r²SCAN+rVV10 gives CuIn3P2Se2 (space group P-4m2) a G-modulus of 28 GPa and a tensile modulus of 73 GPa. PET-MAD-S 1.6 (machine-learned potential) predicts that NiGe (nickel monogermanide) (space group P4/nmm) (biaxially strained by -4.5% in the (110) plane) has a lowest zone-centre optic mode frequency (negative when imaginary) of 82.87 1/cm. r²SCAN predicts that Y2Fe17C3 (space group R-3m) has an occupation n_4d per Y atom of 2.3, a mean energy of the filled yttrium 4d states measured from the Fermi level of -2.75 eV, an occupation n_3d per Fe atom of 6.7, a mean energy of the filled iron 3d states measured from the Fermi level of -2.62 eV, an occupation n_2p per C atom of 3.5 and a mean energy of the filled carbon 2p states measured from the Fermi level of -4.47 eV. r²SCAN gives V3Ir4Al8 (space group Pm-3m) a N(E_F) of 0.52 per eV per atom. r²SCAN predicts that TiPtSi (space group P-62m) has an enthalpy of formation of -1.03 eV/atom. r²SCAN gives CeScSi-type GdTiGe a maximum ρλ over the transport axes of 70.9 ×10⁻¹⁶ Ω m² and a spin polarization of the current of 69 %. HSE gives Cu6MgOF11 (space group P1) a calculated minimum direct energy gap of 0.07 eV. r²SCAN gives RhSi4P4 (space group P1) an elastic constant C11 of 169 GPa, an elastic constant C12 of 86.4 GPa, an elastic constant C13 of 67.6 GPa, an elastic constant C22 of 186 GPa, an elastic constant C23 of 69.8 GPa and an elastic constant C33 of 184 GPa. r²SCAN predicts that ZrNbNiSi2 (space group C2/m) has an elastic constant C11 of 301 GPa, an elastic constant C12 of 144 GPa, an elastic constant C13 of 107 GPa, an elastic constant C22 of 290 GPa, an elastic constant C23 of 123 GPa and an elastic constant C33 of 337 GPa. r²SCAN gives La3Re2O9 (space group P-1) a dimensionless Fröhlich coupling strength for electrons of 4.53, an electron polaron stabilization energy of 245 meV and a mean polar LO phonon energy of 51 meV. HSE predicts that Sr16Ti8O31 (space group P-1) has a calculated E_g (one spin channel) of 4.05 eV. HSE gives V3O5F (space group Amm2) a calculated band-gap energy of 1.68 eV. r²SCAN predicts that Nb2PdSn (space group P4/mmm) has a volume of 17.7 Å^3/atom. r²SCAN predicts that Sc5Te (space group P4/mmm) has a volume of 24.1 Å^3/atom. r²SCAN predicts that Ti8CuSn2 (space group C2/m) has an enthalpy of formation of -0.23 eV/atom. HSE gives SrCaMgAsP (space group Cmc21) a calculated band-gap energy of 1.77 eV. r²SCAN+rVV10 gives amorphous Si73Al15Sr12 oxide (remark: a learned potential made the glass) a harmonic lattice specific heat C_V at 500 K of 0.873 J g⁻¹ K⁻¹ and a harmonic lattice specific heat C_V at 600 K of 0.927 J g⁻¹ K⁻¹. GGA-PBEsol gives ScPdSn (space group F-43m) (on the lattice of ScNiSn) an electron-phonon mass enhancement parameter λ of 0.393 and a conduction-electron mean free path at 300 K of 4.912 nm. r²SCAN gives ordered Mg0.25Cd0.25Zn0.5S (space group I-42m) (ε_[110] = +1.5%, uniaxial) a lowest zone-centre optic mode frequency (negative when imaginary) of 77.34 1/cm, a direction-averaged optical dielectric constant of 4.972 and a mean long-wavelength refractive index of 2.230. r²SCAN gives Y6C2PSe3 (space group C2/m) an unscreened intraband plasma energy of 3.04 eV, a lowest principal unscreened plasma frequency of 2.58 eV, a lowest bulk plasmon energy of 1.06 eV, a transparency window width above the plasmon energy of 0.36 eV, a solar absorptance α_s (opaque) of 68 % and a luminous transmittance of a 10 nm thick film of 51 %. HSE06+D3 gives Bi2SiS5 (space group P-1) a calculated minimum direct energy gap of 2.58 eV and a mass density of 5.27 g/cm^3. PET-OMAD-S (machine-learned potential) predicts that a sheet of Hf3PtS4Te4 (space group P2/m) (1 layer) (remark: doubtful: it includes the strain energy of another functional's geometry) has an enthalpy of formation of -0.87 eV/atom. HSE predicts that SrCaBiI (space group R3m) has a calculated band-gap energy of 1.65 eV. r²SCAN+rVV10 shifted to the HSE06 gap predicts that C15H14BrN (space group Cc) has a RI (long-wavelength limit) of 1.85, a high-frequency dielectric constant ε_∞ of 3.44, a n(589 nm) of 1.95, a birefringence in the long-wavelength limit of 0.506, a birefringence Δn at 589 nm of 0.646 and a V-number of 10. r²SCAN+U+rVV10 gives a (110)-oriented surface of Fe2O(NO3)4 (space group C2) a γ_surf of 0.25 J/m^2. r²SCAN gives NbIr2Zn (space group I4/mmm) a maximum ρλ over the transport axes of 31.7 ×10⁻¹⁶ Ω m². r²SCAN predicts that TiNbZn (space group P4/nmm) has a 3d-projected local density of states at the Fermi level per eV per titanium atom of 0.97, a 4d-projected local density of states at the Fermi level per eV per niobium atom of 0.69 and a 3d-projected local density of states at the Fermi level per eV per zinc atom of 0.009. PET-OMat-S (machine-learned potential) gives Nb2VSi2 (space group P4/mbm) a volume of 15.2 Å^3/atom. mTASK gives Si4AsN3O2 (space group P1) (P1 ordered phase, 42% dissimilar pairs) a calculated band-gap energy of 4.73 eV. r²SCAN gives NbPt9Ga2 (space group P4/mmm) an unscreened intraband plasma energy of 2.80 eV, a solar absorptance α_s (opaque) of 40 %, a luminous transmittance of a 10 nm thick film of 10 %, a hyperbolic bandwidth of 0.00 eV and an average interband ε₂ between 800 and 2500 nm of 33. r²SCAN with spin–orbit coupling gives electrons in the conduction band of BaZn(CO3)2 (space group R-3) a S at carrier concentration 1e+18 cm⁻³ and T = 900 K of -616 μV K⁻¹, a S at carrier concentration 1e+19 cm⁻³ and T = 900 K of -419 μV K⁻¹, a S at carrier concentration 1e+20 cm⁻³ and T = 900 K of -227 μV K⁻¹ and a S at carrier concentration 1e+21 cm⁻³ and T = 900 K of -78 μV K⁻¹. HSE gives Ga on Si's site next to interstitial H in 4H-SiC (space group P63mc) a total magnetisation (charge state 0) of 0 μB and a total magnetisation (charge state -2) of 0 μB.